Simulation summary

Cu1 S2 Sc1 (#156); r²SCAN; bulk modulus K 91 GPa
TiRhCu (I4mm); r²SCAN; bulk modulus K 187 GPa